With PBEsol+DMFT, we obtain for cubic ordered Hf0.5Zr0.5Fe2 [F-43m, cubic] (ε = +2% along [001], all other strain components zero) an electronic specific heat coefficient Cel/T of 28.086 mJ/(mol K²).
Calculations on rhombohedral F6 Ni1 Ru1 [R-3, rhombohedral] with r²SCAN+U yield a vib. entropy (50 K) of 11.2 J/(mol K), a vib. entropy (100 K) of 44.8 J/(mol K), a vib. entropy (200 K) of 117.6 J/(mol K), a vib. entropy (298 K) of 177.6 J/(mol K), a vib. entropy (600 K) of 301.6 J/(mol K) and a vib. entropy (1000 K) of 400.0 J/(mol K).
Calculations on hexagonal Au2 Bi3 [P63/mmc, hexagonal] with r²SCAN+rVV10 yield an energy above the convex hull of 28 meV/atom, a cohesive energy per atom of 3.03 eV/atom, a density of states at the Fermi level of 0.37 per eV per atom, an unrenormalized Sommerfeld coefficient γ0 of 4.30 mJ/(mol K²), a ρ of 12.56 g/cm^3 and a heat of formation with spin-orbit effects included of 0.067 eV/atom.
Calculations on orthorhombic Cr1 P2 V1 [Pmc21, orthorhombic] with DFT (r2SCAN) yield an energy above the convex hull of 5 meV/atom, a cohesive energy per atom of 4.47 eV/atom, a density of states at the Fermi level of 0.07 per eV per atom, an unrenormalized Sommerfeld coefficient γ0 of 0.64 mJ/(mol K²) and a ρ of 4.84 g/cm^3.
Calculations on WNi4 [I4/m] with DFT-PBEsol yield an average linear CTE at room temperature of 8.424 ppm/°C, a mode-averaged Grüneisen parameter at room temperature of 1.918, a Cp at room temperature of 119.90 J/(mol K) and an absolute entropy at 298.15 K of 143.40 J/(mol K). As measured, WNi4 (I4/m) has a heat capacity of 29 cal/(mol K) (298 K).
Calculations on orthorhombic B4 Cr2 Sc1 [Immm, orthorhombic] with DFT (r2SCAN) yield an energy above the convex hull of 76 meV/atom, a cohesive energy per atom of 5.66 eV/atom, a density of states at the Fermi level of 0.28 per eV per atom, an unrenormalized Sommerfeld coefficient γ0 of 4.62 mJ/(mol K²) and a ρ of 4.85 g/cm^3.
With DFT (r2SCAN), we obtain for Ti2VPtC [P4/mmm] an energy above the convex hull of 70 meV/atom, a cohesive energy per atom of 6.25 eV/atom, a density of states at the Fermi level of 0.52 per eV per atom, an unrenormalized Sommerfeld coefficient γ0 of 6.15 mJ/(mol K²), a ρ of 8.63 g/cm^3 and a heat of formation with spin-orbit effects included of -0.781 eV/atom.
Calculations on monoclinic As1 S4 Ti1 [P2/m, monoclinic] with PBEsol+DMFT yield an electronic specific heat coefficient Cel/T of 5.328 mJ/(mol K²).
Calculations on hexagonal Fe6 Ge2 Si1 [P-62m, hexagonal] with DFT (r2SCAN) yield an energy above the convex hull of 53 meV/atom, a cohesive energy per atom of 4.57 eV/atom, a density of states at the Fermi level of 0.33 per eV per atom, an unrenormalized Sommerfeld coefficient γ0 of 6.93 mJ/(mol K²) and a ρ of 7.72 g/cm^3.
With DFT (r2SCAN), we obtain for monoclinic Ba2 Mg3 Si4 [C2/m, monoclinic] a CV at 50 K of 50.4 J/(mol K), a CV at 100 K of 124.2 J/(mol K), a CV at 200 K of 187.2 J/(mol K), a CV at 298 K of 206.1 J/(mol K), a CV at 600 K of 219.6 J/(mol K) and a CV at 1000 K of 222.3 J/(mol K).
Calculations on cubic Ca1 Cu3 O12 Sn4 [Im-3, cubic] with harmonic phonons (r²SCAN+U, with PBEsol+U's Born charges) yield a S_vib (298 K, r2SCAN+U) of 392 J/(mol K), a harmonic isochoric heat capacity at 298 K from r2SCAN with a Hubbard U correction of 384 J/(mol K), a wavenumber of the softest cell-doubling mode from r²SCAN+U (negative when imaginary) of 83 cm-1, a ratio of upper to lower edge of the lowest phonon band gap (r2SCAN+U, 1 if no gap) of 1.06, a r2SCAN+U wavenumber of the highest optical mode at Γ excluding the non-analytical term of 696 cm-1 and a wavenumber of the largest imaginary mode at the r²SCAN+U level (written as negative, 0 if absent) of 0 cm-1.
With DFT (r2SCAN), we obtain for LaNiRuP2 [I-4m2] an energy above the convex hull of 67 meV/atom, a cohesive energy per atom of 5.38 eV/atom, a density of states at the Fermi level of 0.67 per eV per atom, an unrenormalized Sommerfeld coefficient γ0 of 7.90 mJ/(mol K²) and a ρ of 7.00 g/cm^3.
Calculations on tetragonal Ge2 Ru2 Yb1 [I4/mmm, tetragonal] with DFT (r2SCAN) yield an energy above the convex hull of 0.0 meV/atom, a cohesive energy per atom of 5.09 eV/atom, a density of states at the Fermi level of 1.15 per eV per atom, an unrenormalized Sommerfeld coefficient γ0 of 13.60 mJ/(mol K²), a ρ of 9.76 g/cm^3 and a heat of formation with spin-orbit effects included of -0.623 eV/atom.
With DFT (r2SCAN), we obtain for rhombohedral Hf1 Mg2 Zn9 [R-3m, rhombohedral] an energy above the convex hull of 55 meV/atom, a cohesive energy per atom of 2.04 eV/atom, a density of states at the Fermi level of 0.35 per eV per atom, an unrenormalized Sommerfeld coefficient γ0 of 9.7 mJ/(mol K²), a ρ of 7.25 g/cm^3 and a heat of formation with spin-orbit effects included of -0.122 eV/atom.
With DFT (r2SCAN), we obtain for rhombohedral C4 Mo1 Ti3 [R-3m, rhombohedral] an energy above the convex hull of 62 meV/atom, a cohesive energy per atom of 7.02 eV/atom, a density of states at the Fermi level of 0.24 per eV per atom, an unrenormalized Sommerfeld coefficient γ0 of 4.56 mJ/(mol K²) and a ρ of 5.88 g/cm^3.
With PBEsol+DMFT, we obtain for the (11-20) surface of CoAl [P3m1] (5.3 Å film) an electronic specific heat coefficient Cel/T of 28.14 mJ/(mol K²).